With EAM (force field), we obtain for tetragonal Pd2AuCu3 (space group #123) a volume of the conventional unit cell of 83.21 Å³ and a number of atoms in the cell of 6.
Calculations on cubic In2O (space group #224) with GGA-PBEsol yield a unit-cell volume of 127.2 Å³ and a number of atoms in the cell of 6.